At the r2SCAN+U level, Sr2Co2O5 [Cm] shows a m*h,b of 2.0 m_0, a mh at 4° to the (100) plane normal of 2.8 m_0 and a mh* (4° from c) of 9.0 m_0.

According to DFT-r2SCAN, BaRhPd2In4 [R-3m] (remark: metallic, and in good metals electrons carry most of the heat) has a K/μ of 2.17, a longitudinal sound velocity of 3.62 km/s, a transverse acoustic velocity of 1.93 km/s, a mean sound speed of 2.16 km/s, a Debye temp. of 225 K and a κL,min of 0.51 W/mK.

At the DFT-HSE06 level, the Mg_Cu defect in kesterite AgCuZnSnSe4 shows a (0/+) charge transition level above the VBM of 0.79 eV and a donor ionization energy (0/+) of 0.00 eV.

According to r2SCAN+rVV10 with HSE06 band edges, RbAlF4 (001) with a Sr3GeO (010) overlayer has a valence band offset of Sr3GeO with respect to RbAlF4 of 8.42 eV and a conduction band offset of Sr3GeO with respect to RbAlF4 of -0.584 eV.

According to dielectric-dependent PBE0, SiN1.04O0.44 on a 1L MoS2 substrate (remark: a learned potential made the glass; this method failed its lab check) has a calculated dielectric film band gap (Eg) of 5.788 eV.

In experiments on PbSeO3 (P21/m), the band gap is 3.17 eV. At the optB86b-vdW level, PbSeO3 [P21/m] shows a calculated energy band gap of 2.92 eV.

At the DFT-HSE06 level, interstitial Si in coesite (SiO2) [C2/c] shows a (0/+) charge transition level above the VBM of 4.10 eV, a donor ionization energy (0/+) of 3.60 eV, an acceptor ionization energy (−/0) of 6.27 eV, a (−/0) charge transition level below the CBM of 1.44 eV, a (2−/−) charge transition level above the VBM of 6.72 eV and a (2−/−) charge transition level below the CBM of 0.99 eV.

At the r2SCAN+rVV10 level, Na2TlAsBr6 [R3] shows an in-plane electron effective mass m*ab of 1.4 m_0 and an electron effective mass along c of 1.2 m_0.

Measurements on BaO (NaCl type, Fm-3m) find a bulk modulus of 69 GPa (mean cation polyhedral modulus, equals crystal's by symmetry). At the r2SCAN+rVV10 level, BaO [P63/mmc] shows a pressure coefficient of the band gap dE_g/dP of 3.7 meV/GPa, a calculated derivative of the band gap with respect to ln V of -0.23 eV, a calculated rate of change of the minimum vertical gap with the natural logarithm of volume of -0.28 eV and an inverse volume compressibility of 63.0 GPa.

At the DFT-r2SCAN level, AcBeGeH [P3m1] shows an in-plane (ab) hole effective mass of 0.22 m_0 and a m*h,∥c of 0.75 m_0.

At the r2SCAN+rVV10 shifted to the HSE06 gap level, Cs2BaPbSb2 [Pmc21] shows a calculated optical absorption onset relative to Eg of 0.20 eV, a photon energy at which the direct absorption coefficient reaches 10 μm⁻¹ of 1.84 eV, an absorption coefficient at 589 nm from direct transitions of 21 per μm and a η_max of an ideal 0.5 μm thick solar cell (direct transitions only) of 18.4 %.

At the DFT-r2SCAN level, Rh2VSn(001) [I4/mmm] (top layer half a layer of Rh, then VSn) shows a Rh surface-atom displacement along the outward normal, referenced to the slab center of -0.33 Å.

At the DFT-r2SCAN level, CeBeSc2N4 [Cmcm] shows an average QTAIM atomic volume of Ce of 15.8 Å³, an average QTAIM atomic volume of Be of 1.6 Å³, an average QTAIM atomic volume of Sc of 8.5 Å³ and an average QTAIM atomic volume of N of 13.9 Å³.

At the r2SCAN+rVV10 level, BaAu2GeSe2S2 [C2] (absolute temperature 300 K) shows a lattice thermal conductivity κL in the a direction of 1.4 W/mK, a κ_lat (b axis) of 0.55 W/mK and a phonon thermal conductivity parallel to c of 1.9 W/mK.

At the r2SCAN with HSE06 band edges level, the F_O defect in monoclinic ZrO2 [P21/c] (crystallographic site 4e, x/a = 0.43, y/b = 0.17, z/c = 0.66) (remark: further charges may be stable) shows a N_unpaired (q = +1) of 0.00 and a N_unpaired (q = 0) of 1.

According to DFT-HSE06, Rb3OsSe4 [I4/mmm] (remark: doubtful: it includes the strain energy of another functional's geometry) has a ΔHf of -0.50 eV atom⁻¹.

According to DFT-r2SCAN, cobalt-tantalum-phosphorus amorphous alloy (77 at.% Co, 14 at.% Ta and 9 at.% P) (remark: a learned potential made the glass) has a gravimetric density of 10.380 g/cc, an average coordination number of 12.49, an average bond length of 2.566 Å and an energy of formation of -0.046 eV atom⁻¹.

At the DFT-HSE06 level, Ba2Cu3O2Se2 [I4/mmm] shows a largest sphere-integrated Cu moment magnitude of 0.66 μ_B.

At the r2SCAN+rVV10 level, Al2SeS2 [I41md] (at 600 K) shows a 50% thermal conductivity accumulation frequency of 35 cm-1 and a 90% thermal conductivity accumulation frequency of 206 cm-1.

Experiment gives Pt (Fm-3m) a density of 21.4 g/cm³ (cubic) and a cohesive energy of 565 kJ/mol (enthalpy of atomization). At the DFT-r2SCAN level, fcc Pt shows a volumetric mass density of 21.18 g/cc, an energy above the convex hull of competing phases of 2 meV per atom and a cohesive energy of 5.68 eV atom⁻¹.

According to DFT-r2SCAN, Co8FeS8 [Fm-3m] has a R at λ = 450 nm of 65 %, a R at λ = 550 nm of 64 %, a R at λ = 633 nm of 58 % and a R at λ = 650 nm of 56 %.

According to r2SCAN+rVV10, RbNaAgSb [P21/m] has a hull distance of 7 meV per atom, a cohesive energy of 2.42 eV atom⁻¹, a volumetric mass density of 4.53 g/cc and a ΔHf (incl. SOC) of -0.440 eV atom⁻¹.

At the r2SCAN+SOC level, conduction electrons in chalcopyrite CuAlS2 shows a thermoelectric power (TEP) at 600 K with doping of 1e+18 per cubic centimetre of -555 μV/K, a thermoelectric power (TEP) at 600 K with doping of 1e+19 per cubic centimetre of -360 μV/K, a thermoelectric power (TEP) at 600 K with doping of 1e+20 per cubic centimetre of -189 μV/K and a thermoelectric power (TEP) at 600 K with doping of 1e+21 per cubic centimetre of -70 μV/K.

According to r2SCAN+rVV10 shifted to the HSE06 gap, ordered W0.25Mo0.75Te1.5Se0.5 [P3m1] has a calculated optical absorption onset relative to Eg of 0.90 eV, a photon energy at which the direct absorption coefficient reaches 10 μm⁻¹ of 1.61 eV, an absorption coefficient at 589 nm from direct transitions of 32 per μm and a η_max of an ideal 0.5 μm thick solar cell (direct transitions only) of 5.0 %.

According to DFT-r2SCAN, Y2ScCBi [P4/mmm] has an Y 4d PDOS at EF (states/eV/Y atom) of 0.72, a Sc 3d PDOS at EF (states/eV/Sc atom) of 1.14, a C 2p PDOS at EF (states/eV/C atom) of 0.095, a Bi 6s PDOS at EF (states/eV/Bi atom) of 0.035 and a Bi 6p PDOS at EF (states/eV/Bi atom) of 0.081.

At the r2SCAN+rVV10 level, La4CoPdI2 [P2/m] shows an imaginary part of the interband dielectric function at 0.5 eV of 21, an imaginary part of the interband dielectric function at 0.75 eV of 18, an imaginary part of the interband dielectric function at 1 eV of 17, an imaginary part of the interband dielectric function at 1.25 eV of 14, an imaginary part of the interband dielectric function at 1.5 eV of 14 and an imaginary part of the interband dielectric function at 2 eV of 7.6.

At the DFT-r2SCAN level, Ca2MgGaN [P4/mmm] shows a ΔHf of -0.64 eV atom⁻¹.

At the DFT-r2SCAN level, Au2AlBO4 [I-4] shows a ΔHf of -1.51 eV atom⁻¹.

At the r2SCAN+rVV10 with HSE06 band edges level, CaZnF4 (101) with a Sr2B2O5 (100) overlayer shows a valence band offset of Sr2B2O5 with respect to CaZnF4 of 2.63 eV and a conduction band offset of Sr2B2O5 with respect to CaZnF4 of 0.97 eV.

According to DFT-r2SCAN, TiRu5Al4 [P4/mmm] has a bulk modulus B0 of 223 GPa.

At the DFT-r2SCAN level, ZnGaSnAs3 [Imm2] shows a bulk modulus B0 of 64 GPa.

According to r2SCAN+U, CsAgFeF6 [Pnma] has a magnetic moment of 0.00 μB per atom.